compound & symmetry & case & functional & result \\
\hline
SrCuScTe2Se & Cmcm & at 600 K & r2SCAN+rVV10 & κ$_{ph}$ 1.2 W/m-K; isotope-pure lattice thermal conductivity (LTC) 1.2 W/m-K; polycrystalline lattice thermal conductivity (100 nm grain size) 1.0 W/m-K; phonon thermal diffusivity D$_{ph}$ 0.74 mm²/s; constant-volume volumetric heat capacity ρc_v 1.61 MJ/(m³ K); heat-capacity-weighted anharmonic linewidth (% of frequency) 7.2 \\
Ba$_{3}$ZnSb$_{2}$O$_{9}$ & P6$_{3}$/mmc, No. 194 & at T = 300 K & r²SCAN & phonon thermal conductivity along the a axis 1.9 W/m-K; lattice contribution to the b-axis thermal conductivity 1.9 W/m-K; κ$_{L}$ along c 2.0 W/m-K \\
SrMg$_{5}$P$_{4}$ & P$\bar{3}$m1, No. 164 & at T = 300 K & r²SCAN & κ$_{ph}$ 2.4 W/m-K; isotope-pure lattice thermal conductivity (LTC) 2.4 W/m-K; polycrystalline lattice thermal conductivity (100 nm grain size) 1.9 W/m-K; phonon thermal diffusivity D$_{ph}$ 1.4 mm²/s; constant-volume volumetric heat capacity ρc_v 1.75 MJ/(m³ K); heat-capacity-weighted anharmonic linewidth (% of frequency) 3.3 \\
KLaTe$_{2}$ & R$\bar{3}$m, No. 166 & at T = 300 K & r2SCAN+rVV10 & κ$_{ph}$ 3.0 W/m-K; isotope-pure lattice thermal conductivity (LTC) 3.0 W/m-K; polycrystalline lattice thermal conductivity (100 nm grain size) 2.3 W/m-K; phonon thermal diffusivity D$_{ph}$ 2.8 mm²/s; constant-volume volumetric heat capacity ρc_v 1.06 MJ/(m³ K); heat-capacity-weighted anharmonic linewidth (% of frequency) 1.4 \\
PdGeSeS$_{2}$ & C2/m, No. 12 & at T = 600 K & r2SCAN+rVV10 & κ$_{ph}$ 5.6 W/m-K; isotope-pure lattice thermal conductivity (LTC) 5.7 W/m-K; polycrystalline lattice thermal conductivity (100 nm grain size) 4.2 W/m-K; phonon thermal diffusivity D$_{ph}$ 3.1 mm²/s; constant-volume volumetric heat capacity ρc_v 1.80 MJ/(m³ K); heat-capacity-weighted anharmonic linewidth (% of frequency) 1.9 \\
Zn$_{4}$TeSe$_{3}$ & P$\bar{4}$3m, No. 215 & at T = 300 K & r2SCAN+rVV10 & κ$_{ph}$ 14 W/m-K; isotope-pure lattice thermal conductivity (LTC) 14 W/m-K; polycrystalline lattice thermal conductivity (100 nm grain size) 6.3 W/m-K; phonon thermal diffusivity D$_{ph}$ 8.4 mm²/s; constant-volume volumetric heat capacity ρc_v 1.66 MJ/(m³ K); heat-capacity-weighted anharmonic linewidth (% of frequency) 1.1 \\
Sr3EuRhO6 & R-3c & at 600 K & r²SCAN & κ$_{ph}$ 2.3 W/m-K; isotope-pure lattice thermal conductivity (LTC) 2.3 W/m-K; polycrystalline lattice thermal conductivity (100 nm grain size) 2.0 W/m-K; phonon thermal diffusivity D$_{ph}$ 0.85 mm²/s; constant-volume volumetric heat capacity ρc_v 2.74 MJ/(m³ K); heat-capacity-weighted anharmonic linewidth (% of frequency) 4.3 \\
CuZn2(PO4)2 & P-1 & at 300 K & r²SCAN & phonon thermal conductivity along the a axis 8.6 W/m-K; lattice contribution to the b-axis thermal conductivity 6.9 W/m-K; κ$_{L}$ along c 5.6 W/m-K \\